1. ZnMnTe2 (P-4m2): r2SCAN+rVV10 and PBEsol+U (remark: signs depend on the cell's orientation) piezoelectric stress coefficient e15 0.01 C m⁻², piezoelectric stress coefficient e31 0.08 C m⁻²